Crystal, Space group, Case, Functional, Frequency below which heat is carried in 100 nm grains (50%) [cm-1], Frequency below which heat is carried in 100 nm grains (90%) [cm-1]
spinel ZnSc2O4, -, 600 K, r2SCAN meta-GGA, 96, 245
Cd3BeO4, Pmn21, at 300 K, r2SCAN meta-GGA, 56, 129
CaCu3Ga2Sb2O12, Pn-3, 600 K, r2SCAN meta-GGA, 85, 210
AsO2, P-1, 300 K, r2SCAN+rVV10, 62, 226
Ba2Zn2As3, C2/m, 300 K, r2SCAN+rVV10, 45, 102
murdochite-type Mg6MnO8, -, 300 K, r2SCAN+U, 162, 429
Ca3YRhO6, R-3c, 600 K, r2SCAN meta-GGA, 89, 305
KPrF4, Pnma, at 300 K, r2SCAN meta-GGA, 67, 158
ZnBe3O4, I-42m, 600 K, r2SCAN meta-GGA, 172, 504
MnZr2TaO8, C2/m, 300 K, r2SCAN+U, 99, 285
CaCo2F6, P-31m, 300 K, r2SCAN+U, 92, 231
ZnCoFe4O8, F-43m, 300 K, r2SCAN+U, 96, 245
CaMgSnO4, Imma, 300 K, r2SCAN meta-GGA, 87, 242
K4ZnP2, R-3m, 300 K, r2SCAN+rVV10, 45, 103
Gd(SeO3)Cl, Pnma, at 300 K, r2SCAN meta-GGA, 44, 180
NaNbS2, P63/mmc, at 600 K, r2SCAN meta-GGA, 111, 182
InGaIrO6, P-31c, at 600 K, r2SCAN meta-GGA, 72, 176
Sr2ZnBiP, P2_1/m, 600 K, r2SCAN+rVV10, 38, 102
scheelite-type YbPO4, -, 600 K, r2SCAN meta-GGA, 83, 459
Cr2UO6, P-31m, 300 K, r2SCAN+U, 110, 298
BaCr2S4, Pmmn, 300 K, r2SCAN meta-GGA, 107, 203
CaCrP2O7, P-1, 600 K, r2SCAN+U, 100, 548
BiNi2InO6, R3, at 300 K, r2SCAN+U, 78, 162
SmTaO4, P2/c, 300 K, r2SCAN meta-GGA, 85, 348